Calculations on Ge$_{2}$HfN$_{4}$ [R3m, #160] with DFT-HSE06 yield a theoretical band gap of 2.26 eV.

Calculations on Al$_{2}$FeHf$_{3}$Zr$_{3}$ [P-62m, #189] with DFT-r2SCAN yield a mean spins within spheres (Fe) of 1.34 μB.